DFT results

| Compound | Symmetry | Functional | Result |
|---|---|---|---|
| GaIn5P4Sb2 | C222, #21 | N12 | conventional cell volume (24 atoms) 645.4 Å³ |
| Cs2F5KOZr | I4mm, #107 | SevenNet-l3i5+D3(BJ) (machine-learned potential) | conventional cell volume 411.5 Å³; number of atoms in the cell 20 |
| HfNb2O7 | Ima2, #46 | r2SCAN+rVV10 | conventional cell volume 488.8 Å³; number of atoms in the cell 40 |
| GeHfTa | Fmmm, #69 | mBEEF | conventional cell volume 414.3 Å³; number of formula units Z 8 |